compound & space group & case & method & E_vac − EF [eV] \\
\hline
Ti10Si7 & P-31m & (10-10) surface, ending in 2 Si over 2 Ti & DFT (r2SCAN) & 4.68 \\